Calculated properties

cubic Cs$_4$HF$_3$ in Pm$\bar{3}$m
functional: PBEsol
density: 4.527 g/cm³
mean distance to the nearest neighbour: 3.001 Å
lattice constant a: 6.003 Å
mean distance from F to its 6 nearest neighbours: 3.001 Å
mean distance from H to its 6 nearest neighbours: 3.001 Å

triclinic Cr$_3$O$_8$ in P$\bar{1}$
functional: r2SCAN
density: 3.14 g/cm³
cohesive energy: 4.80 eV/atom

orthorhombic GaCdLi in Pnma
functional: PBEsol
density: 6.10 g/cm³
states at Fermi level: 0.19 per eV per atom

Sr2CaIrO6 in P21/c
functional: r2SCAN
density: 6.07 g/cm³
energy above competing phases: -51 meV/atom
cohesive energy: 5.35 eV/atom

tetragonal RuNaO$_2$F$_2$ in I4$_1$md
functional: r2SCAN
density: 4.63 g/cm³
cohesive energy: 4.32 eV/atom

cubic Be$_2$RhFe in Fm$\bar{3}$m
functional: r2SCAN
density: 7.21 g/cm³
states at Fermi level: 0.52 per eV per atom

inverse perovskite InTb3N
functional: PBE
density: 8.83 g/cm³
energy above competing phases: -108 meV/atom
states at Fermi level: 0.37 per eV per atom

Cu3InI6 in P-31m
functional: r²SCAN+rVV10
density: 5.55 g/cm³
energy above competing phases: 45 meV/atom
cohesive energy: 2.69 eV/atom